Calculated properties

Within PBEsol, CuGaO2 (space group #156) is found to have a unit cell volume of 47.38 Å³ and a number of atoms in the cell of 4.
Within HSE12s+SOC, CaRh2Y (space group #225) is found to have a unit cell volume of 312.7 Å³ and a number of atoms in the cell of 16.
NbSnZr (space group #139) was studied in HSE06, where its unit cell volume (Z = 4) equals 252.0 Å³ and its volume per atom equals 21.00 Å³.
Within r2SCAN, Li4TiCO6 (space group C2) is found to have a unit cell volume (24 atoms) of 238.2 Å³.